| crystal | space group | case | theory | remark | result |
|---|---|---|---|---|---|
| Na$_2$Ta$_4$O$_{11}$ | R-3c, #167 | oxygen self-interstitial, optimal growth conditions for forming the defect | r2SCAN with HSE06 band edges | further charges may be stable | formation energy with Fermi level at valence band top (charge +3) -0.68 eV; formation energy with Fermi level at valence band top (charge +2) -0.05 eV; formation energy with Fermi level at valence band top (charge +1) 0.89 eV; formation energy with Fermi level at valence band top (charge 0) 2.30 eV; formation energy with Fermi level at valence band top (charge -1) 5.02 eV; formation energy with Fermi level at valence band top (charge -2) 6.94 eV |
| La$_2$Co$_3$Ge | R-3m, #166 | - | PBEsol | - | lowest optical phonon at the zone centre (negative if imaginary) 47.29 cm⁻¹ |
| Sr$_6$AuP$_2$N | P2$_1$/c, #14 | - | r2SCAN+rVV10 | - | energy above hull 98 meV/atom; cohesive energy 3.67 eV/atom; density 4.53 g/cm³; formation energy with spin-orbit coupling -0.928 eV/atom |
| CuBeP | P4/nmm, #129 | - | r2SCAN | - | bulk modulus 123 GPa |
| Mg$_2$ZrFe$_9$ | R-3m, #166 | - | r2SCAN | - | quadrupole coupling size (Zr) 38.3 MHz; highest NQR line (Zr) 11.5 MHz |
| Y$_2$ScAlO | P4/mmm, #123 | - | r2SCAN | - | field gradient Vzz (Y) -1.95 ×10²¹ V/m²; field gradient's asymmetry (Y) 0.27; field gradient Vzz (Sc) -4.66 ×10²¹ V/m²; field gradient's asymmetry (Sc) 0.00; quadrupole coupling size (Sc) 24.8 MHz; highest NQR line (Sc) 5.31 MHz |
| Cu2MgSiSe3S | Cm | P on Si's site | r2SCAN with HSE06 band edges | - | transition level above valence band (+1/0) 1.24 eV; transition level below conduction band (+1/0) 0.97 eV; transition level above valence band (0/-1) 1.54 eV; transition level below conduction band (0/-1) 0.67 eV |
| Ir$_3$In$_2$Al | P4/mmm, #123 | - | HSE06 | - | calculated band gap 0.00 eV |
| ScMg2Cu | Cmcm | - | r2SCAN | - | plasma frequency 3.85 eV; rms Fermi velocity 4.08 ×10⁵ m/s; resistivity times mean free path 14.5 ×10⁻¹⁶ Ω m²; lowest plasma frequency 3.80 eV; highest plasma frequency 3.94 eV; resistivity times mean free path along best axis 13.7 ×10⁻¹⁶ Ω m² |
| Mg$_3$ZnS$_4$ | P-43m, #215 | n-type conduction | r2SCAN+SOC | - | highest power factor over relaxation time (with a coefficient of at least 100 microvolt per K, 600 K) 5.7 ×10¹⁰ W/(m K² s); highest power factor over relaxation time (with a coefficient of at least 100 microvolt per K, 900 K) 12 ×10¹⁰ W/(m K² s) |
| NaLi$_2$BO$_3$ | Pmmn, #59 | - | HSE06 | - | calculated band gap 6.05 eV |
| C$_{20}$H$_{28}$N$_2$O$_4$ | P-1, #2 | - | r2SCAN+rVV10 | - | mean electron mass 2.30 m_e |